First-principles data

When cubic ZrAgZn<sub>2</sub> (space group Fm-3m, #225) is calculated with LDA, the conventional cell volume is 251.8 Å³ and the number of atoms in the cell is 16.